DFT results

Compound & Symmetry & Functional & Result \\
\hline
ZrHfSrBaO6 & P4_2/m, no. 84 & PBEsol & cell volume V (20 atoms) 281.3 Å³; volume per atom 14.06 Å³ \\
RbMgAgTe2 & I-4m2 & AM05 & cell volume V (Z = 2) 316.7 Å³; volume per atom 31.67 Å³ \\